formula	theory	refractive index for light polarised along the slowest principal axis	largest principal value of Z*(Ti) [e]
orthorhombic Y₂TiO₅	derived from perturbation theory for the dielectric response (r2SCAN)	2.05	5.19